compound; space group; functional; momentum relaxation time of holes [fs]; hole mobility along c, where the crystal is tetragonal, trigonal or hexagonal [cm²/(V s)]; hole mobility from full matrix elements, along the best axis [cm²/(V s)]; size of the Seebeck coefficient with 10¹⁸ holes per cm³, by that model [μV/K]; holes' density-of-states mass on HSE06's bands [mₑ]; electron mobility in the basal plane, where the crystal is tetragonal, trigonal or hexagonal [cm²/(V s)]
ZrCl2; P63/mmc; PBEsol, with HSE06's band energies; 180; 56; 700; 490; 1.50; 89